DFT results

| crystal | space group | system | functional | result |
|---|---|---|---|---|
| ZrPt4 | Imma | - | r2SCAN | reflectivity at 450 nm 57 %; reflectivity at 550 nm 59 %; reflectivity at 633 nm 59 %; reflectivity at 650 nm 59 % |
| CaSc2ZrO6 | R3 | - | HSE06+BSE | binding energy of the lowest zero-momentum exciton 0.909 eV; E_opt (first bright exciton) 5.251 eV; BSE refractive index at 589 nm 2.138 |
| VMnGa | I4mm | - | HSE06 | ΘD (elastic) 548.3 K |
| A15 niobium-tin | - | +0.8% axial strain in the [001] direction | PBEsol | density of electronic states g(E) within roughly 0.2 eV on either side of the Fermi level 1.372 states/eV per atom; strain energy Es -0.955 meV/atom; σ (uniaxial, tension positive) 0.220 GPa |
| RbMnGeBr5 | C2/c | - | r²SCAN+U+rVV10 shifted to the HSE06 gap | lowest photon energy with direct absorption coefficient α_dir ≥ 1 μm⁻¹ 3.33 eV; computed blueshift of the absorption onset from the bandgap 0.16 eV; lowest photon energy with direct absorption coefficient α_dir ≥ 10 μm⁻¹ 3.34 eV; direct optical absorption coefficient α at λ = 589 nm 0.00 per μm; maximum theoretical PV efficiency for a 0.5-micrometer-thick absorber (direct absorption only) 2.0 % |
| In2Sc3GaN6 | Pm | - | PET-OMAD-S (machine-learned potential) | Voigt–Reuss–Hill shear modulus 106.7 GPa; Young's modulus E in the Hill approximation 269.2 GPa; Poisson's ratio νH in the Hill approximation 0.261; polycrystalline longitudinal elastic wave velocity vl 7.234 km s⁻¹; shear sound speed (polycrystalline) 4.112 km s⁻¹; ΘD (elastic) 605.3 K |
| Ca3ZnIn2 | Cmmm | - | r2SCAN | density of states at the Fermi level 0.51 per eV per atom |
| C10H12ClNO3S | P-1 | - | r²SCAN+rVV10 | mean atomic volume 10 Å³ per atom |